Calculated properties

LaMg3Si2 [P6/mmm] by PET-OMAD-S (machine-learned potential) => unit cell volume 128.8 Å³, number of formula units Z 1, volume per atom 21.47 Å³